Simulation summary

Ta2Mn3Ge (space group P63/mmc) by r²SCAN => intraband plasma frequency 2.57 eV, root-mean-square Fermi velocity 2.15 ×10⁵ m/s, bulk resistivity × electron mean free path 17.4 ×10⁻¹⁶ Ω m², ħω_p,min 2.52 eV, maximum plasma frequency 2.59 eV, ρ0λ along the best axis 16.4 ×10⁻¹⁶ Ω m²
NaTl-type LiZn (space group Fd-3m) by r²SCAN => intraband plasma frequency 8.09 eV, root-mean-square Fermi velocity 11.0 ×10⁵ m/s, bulk resistivity × electron mean free path 8.47 ×10⁻¹⁶ Ω m²
La₅BiTe₄ (space group I4/mmm) by r²SCAN+rVV10 => intraband plasma frequency 4.21 eV, root-mean-square Fermi velocity 6.35 ×10⁵ m/s, bulk resistivity × electron mean free path 18.4 ×10⁻¹⁶ Ω m², ħω_p,min 3.91 eV, maximum plasma frequency 4.34 eV, ρ0λ along the best axis 16.9 ×10⁻¹⁶ Ω m²
In₂GaSnSe₆ (space group C2/c) by r²SCAN+rVV10 => intraband plasma frequency 1.05 eV, root-mean-square Fermi velocity 2.76 ×10⁵ m/s, bulk resistivity × electron mean free path 128 ×10⁻¹⁶ Ω m², ħω_p,min 0.67 eV, maximum plasma frequency 1.30 eV, ρ0λ along the best axis 83.3 ×10⁻¹⁶ Ω m²